Simulation summary

crystal & space group & method & result \\
\hline
Mn$_3$Si & #221 & PBEsol & unit cell volume 44.30 Å³; number of formula units Z 1 \\
Nb$_3$Sb$_2$ & #166 & PBEsol & conventional cell volume (hexagonal axes, 30 atoms) 624.9 Å³ \\
GaAl$_2$BSb$_4$ & #25 & r2SCAN & unit-cell volume (Z = 1) 210.1 Å³ \\
La3Cd2 & I4/mmm & SOGGA & cell volume V (10 atoms) 288.6 Å³ \\
Ca$_2$AlTaO$_6$ & #123 & revPBE & unit-cell volume (10 atoms) 119.6 Å³ \\
Sr$_2$CaAsBr$_3$ & #123 & LAK & unit cell volume (Z = 1) 237.4 Å³ \\
Mg$_8$Pt$_2$Au & #12 & r2SCAN & unit-cell volume 416.2 Å³; number of atoms in the cell 22 \\
CaSi$_2$ & #213 & r2SCAN & volume of the unit cell 256.8 Å³; number of formula units Z 4; volume per atom 21.40 Å³ \\